Calculations on Na$_3$Eu(CO$_3$)$_3$ (No. 40) with r2SCAN yield a formation energy of -2.05 eV/atom.